Cs2HISe (space group No. 11) by r²SCAN+rVV10 → energy above the convex hull 10 meV atom⁻¹, atomisation energy per atom 2.86 eV per atom, ρ 4.42 g/cc, formation energy with SOC -1.240 eV per atom
CaF6Ti (space group No. 225), under biaxial strain of +1% in the (001) plane by HSE06 (remark: doubtful) → directionally averaged hole effective mass (harmonic mean) 4.936 m_e
Ca3Rh4Sn4 (space group I-43m) by r2SCAN → unscreened intraband plasma energy 2.50 eV, lowest plasmon energy 11.65 eV, solar absorptance of an opaque sample 48 %, luminous transmittance of a 10 nm thick film 31 %, absorptive part ε2 of the interband dielectric function averaged from 800 to 2500 nm 34
Au4MnZn7 (space group No. 2) by r2SCAN → shortest Zn–Zn bond length 2.60 Å, minimum gold–zinc bond distance d_min 2.63 Å, minimum manganese–zinc bond distance d_min 2.72 Å